DFT results

Calculations on NiCu3Rb2F12 (C2) with r²SCAN+U yield a Rb-site V_zz of 1.02 ×10²¹ V/m², an EFG asymmetry (Rb) of 0.70, a magnitude of the Rb quadrupole coupling constant of 3.30 MHz, a Rb NQR frequency ν_NQR (highest line) of 1.78 MHz, a Ni-site V_zz of -1.45 ×10²¹ V/m² and an EFG asymmetry (Ni) of 0.45.

With r2SCAN, we obtain for Zn2CsHP2O8 (Cmce) a P-site V_zz of 2.03 ×10²¹ V/m² and an EFG asymmetry (P) of 0.09.